Calculated properties

At the r²SCAN+rVV10 level, the In-Sn-Bi compound InSnBi (I4mm, tetragonal) shows an atomic volume of 27.9 A^3/atom.
According to DFT-HSE06, niobium iodide (NbI3) (C2/m, monoclinic) has an electronic dielectric constant of 6.29, a refractive index of 2.51, a birefringence magnitude of 0.750, a sub-bandgap reflectance of 0.185 and an αel of 22.1 Å³ per formula unit.
At the PET-MAD-S 1.6 (machine-learned potential) level, ordered Mg0.5Zn0.5In2O4 (R3m, rhombohedral) (remark: without LO-TO splitting) shows an ω_max(Γ) of 658 1/cm.
At the DFT-r2SCAN level, AuGeP (R3m, rhombohedral) shows a shear modulus of elasticity of 37.2 GPa, a modulus of elasticity of 96.1 GPa, a Poisson's ratio of 0.29, a mass per unit volume of 7.63 g/cm^3, a bulk modulus of 67.7 GPa and a universal anisotropic index of 3.7.
According to DFT-r2SCAN, a random alloy of HfN0.233C0.767 (Fm-3m) has a formation energy of -1.33 eV atom⁻¹.
At the DFT-PBEsol level, Fe5Pt (Cmmm) shows a λep (minority spin) of 0.41 and a minority-spin transport electron-phonon coupling constant of 0.44.
According to DFT-PBEsol, HfTiN2O (I4mm, tetragonal) has an atomic volume of 15.6 A^3/atom.
According to DFT-HSE06, C4H6O6 (P-1, triclinic) has a computed energy gap of 5.79 eV.
At the DFT-r2SCAN level, CrNiPdPt (I-4m2) shows a Fermi-level DOS projected onto Cr 3d orbitals (per eV per Cr atom) of 0.87, a Fermi-level DOS projected onto Ni 3d orbitals (per eV per Ni atom) of 1.21, a Fermi-level DOS projected onto Pd 4d orbitals (per eV per Pd atom) of 0.57 and a Fermi-level DOS projected onto Pt 5d orbitals (per eV per Pt atom) of 0.65.
At the DFT-r2SCAN level, the La-Cu-Ga compound LaCu2Ga5 (Immm, orthorhombic) shows an occupation n_5d per La atom of 2.2, a centroid of the occupied La 5d PDOS (EF = 0) of -2.74 eV, an occupation n_4f per La atom of 0.2, a centroid of the occupied La 4f PDOS (EF = 0) of -1.58 eV, an occupation n_3d per Cu atom of 9.7 and a centroid of the occupied Cu 3d PDOS (EF = 0) of -3.98 eV.
According to DFT-r2SCAN, strontium platinum copper germanide (SrPtCuGe2) (I-4m2, tetragonal) has a (ρλ)_max (worst transport axis) of 13.2 ×10⁻¹⁶ Ω m².
According to DFT-r2SCAN, the Ni-Pd compound Ni5Pd (Cmmm, orthorhombic) has a stiffness matrix element C11 of 291 GPa, a stiffness matrix element C12 of 169 GPa, a stiffness matrix element C13 of 171 GPa, a stiffness matrix element C22 of 286 GPa, a stiffness matrix element C23 of 167 GPa and a stiffness matrix element C33 of 290 GPa.
At the DFT-HSE06 level, the (01-12) surface of NiPdF6 (R-3) (ending in half a plane of F over 2 F and NiPd, from the bulk band edges) shows a surface ionization potential (IP) of 10.36 eV.
At the DFT-r2SCAN level, BaAg2C2O6 (P-3) (on the lattice of PbAg2C2O6) (remark: doubtful) shows a hole conductivity effective mass (directional harmonic mean) of 2.719 m_0.
According to HSE06+SOC, n-type conduction in β-LiAsSe2 has a highest power factor normalised by the relaxation time at 300 K of 14 ×10¹⁰ W/(m K² s), a highest power factor normalised by the relaxation time at 600 K of 30 ×10¹⁰ W/(m K² s) and a highest power factor normalised by the relaxation time at 900 K of 50 ×10¹⁰ W/(m K² s).
At the DFT-HSE06 level, iron cobalt aluminum carbide (FeCo2AlC) (P4/mmm, tetragonal) (-1% biaxial strain in the (100) plane) (remark: doubtful) shows an atomic volume of 10.7 A^3/atom.